{"compound": "Zr₃NbCo₈", "space_group": "R3m", "method": "r2SCAN meta-GGA", "orbital-resolved DOS at EF for Zr 4d (eV⁻¹ per Zr atom)": 0.71, "orbital-resolved DOS at EF for Nb 4d (eV⁻¹ per Nb atom)": 1.75, "orbital-resolved DOS at EF for Co 3d (eV⁻¹ per Co atom)": 0.55}
{"compound": "SbP₂O₆F", "space_group": "C2/c", "method": "r2SCAN+rVV10", "shortest P–O distance [Å]": 1.47, "shortest Sb–O distance [Å]": 2.03, "shortest Sb–F distance [Å]": 2.21}
{"compound": "Ag₂CdGeTeS₃", "space_group": "Cm", "method": "r2SCAN meta-GGA", "r2SCAN electronic dielectric constant": 7.61}
{"compound": "LuNiAl4", "space_group": "Cmcm", "method": "r2SCAN meta-GGA", "formation enthalpy [eV/atom]": -0.55}